DFT results

| compound | symmetry | theory | remark | lattice thermal conductivity anisotropy ratio κ_max/κ_min at 300 K (BTE, r2SCAN) | lowest principal lattice thermal conductivity at 300 K from the phonon Boltzmann equation with r2SCAN force constants [W/mK] | direction-averaged lattice contribution to the thermal conductivity at 300 K from Boltzmann transport theory at the r2SCAN level [W/mK] |
|---|---|---|---|---|---|---|
| monoclinic MoW7Te16 | Pm | Boltzmann equation in r²SCAN+rVV10 | without scattering by electrons; metallic, and in good metals electrons carry most of the heat; the lattice part leaves out scattering by electrons, so may be too high | 16.56 | 0.86 | 8.82 |